Calculated properties

Task: estimate the r²SCAN result for Sn2Pd2Sr3 in Pbcm.
Answer: electric field gradient V_zz at Pd 13.9 ×10²¹ V/m², EFG asymmetry parameter η at the Pd site 0.36, Pd NQCC (absolute value) 221 MHz and highest Pd NQR frequency 64.8 MHz

Task: estimate the r²SCAN result for Bi2MoTi6 in P-62m.
Answer: electric field gradient V_zz at Mo 6.37 ×10²¹ V/m², EFG asymmetry parameter η at the Mo site 0.00, Mo NQCC (absolute value) 3.39 MHz, highest Mo NQR frequency 1.02 MHz, electric field gradient V_zz at Bi 15.1 ×10²¹ V/m² and EFG asymmetry parameter η at the Bi site 0.00

Q: What does r²SCAN give for InZr2Y in P4/mmm?
A: The electric field gradient V_zz at Y is 2.14 ×10²¹ V/m², the EFG asymmetry parameter η at the Y site is 0.00, the electric field gradient V_zz at Zr is -1.55 ×10²¹ V/m², the EFG asymmetry parameter η at the Zr site is 0.91, the Zr NQCC (absolute value) is 6.62 MHz and the highest Zr NQR frequency is 1.78 MHz.

Q: What does r²SCAN give for Zr6Ge2B in P-62m?
A: The electric field gradient V_zz at Ge is 6.01 ×10²¹ V/m², the EFG asymmetry parameter η at the Ge site is 0.00, the Ge NQCC (absolute value) is 28.5 MHz, the highest Ge NQR frequency is 4.75 MHz, the electric field gradient V_zz at B is -0.83 ×10²¹ V/m² and the EFG asymmetry parameter η at the B site is 0.00.